Computed values

Co3Ti3GeSi2 in P-6 was studied in PET-OMat-S (machine-learned potential), where its volume of the conventional unit cell equals 119.0 Å³, its number of atoms in the cell equals 9 and its volume per atom equals 13.22 Å³.